First-principles data

Task: estimate the GGA-PBE result for InVO₄ (Cmmm, no. 65).
Answer: unit cell volume (12 atoms) 139.5 Å³

Q: What does PET-MAD-S 1.6 (machine-learned potential) give for K3Na2Cl5 (Immm)?
A: The unit cell volume (20 atoms) is 548.5 Å³ and the volume per atom is 27.43 Å³.

Task: estimate the EAM (force field) result for AgCuAl₂ (P3̄m1, no. 164).
Answer: volume of the conventional unit cell (4 atoms) 73.02 Å³

Task: estimate the r²SCAN result for HfZr₂As₂ (P4/mbm, no. 127).
Answer: unit cell volume (10 atoms) 191.6 Å³

Q: What does EAM (force field) give for NiAu₃ (P4/mmm, no. 123)?
A: The conventional cell volume is 62.13 Å³ and the number of atoms in the cell is 4.

Task: estimate the r²SCAN result for NbCd₈Zn₇Si₁₆P₃₂ (I4̄, no. 82).
Answer: unit-cell volume (Z = 2) 2582 Å³

Task: estimate the rMS-RPBEl result for MgSiN₂ (P3m1, no. 156).
Answer: cell volume V (4 atoms) 44.42 Å³ and volume per atom 11.11 Å³

Q: What does r2SCAN+rVV10 give for KCuPuSeS₂ (P2₁/m, no. 11)?
A: The cell volume is 300.8 Å³ and the number of formula units Z is 2.

Q: What does GGA-PBEsol give for In₂Ga₂Sb₃P (Fmm2, no. 42)?
A: The volume of the conventional unit cell is 929.8 Å³ and the number of formula units Z is 4.

Q: What does r²SCAN give for hexagonal Na₃P (P6₃/mmc, no. 194)?
A: The volume of the conventional unit cell is 183.5 Å³ and the number of formula units Z is 2.

Q: What does PET-OMat-S (machine-learned potential) give for MnAs (Pnma, no. 62)?
A: The conventional cell volume is 113.2 Å³ and the number of atoms in the cell is 8.

Q: What does GGA-PBEsol give for Ba3EuTi4O10 (I4/mmm)?
A: The unit cell volume is 494.8 Å³ and the number of atoms in the cell is 36.